Computed values

Task: estimate the HSE06 hybrid DFT result for Sr4NiCoFe2O12 (Cm).
Answer: calculated E<sub>g</sub> (one spin channel) 2.09 eV

Task: estimate the HSE06 hybrid DFT result for TlNiCrS<sub>3</sub> (thallium nickel chromium sulfide) (P2<sub>1</sub>/m, no. 11).
Answer: calculated E<sub>g</sub> (one spin channel) 2.08 eV